| Formula | Symmetry | Method | Mean Bader basin volume (C) [Å³] | Mean Bader basin volume (H) [Å³] | Mean Bader basin volume (O) [Å³] | Mean Bader basin volume (N) [Å³] |
|---|---|---|---|---|---|---|
| C3H10N2O2 | Pna21 | r2SCAN+rVV10 | 7.7 | 5.1 | 17.3 | 14.2 |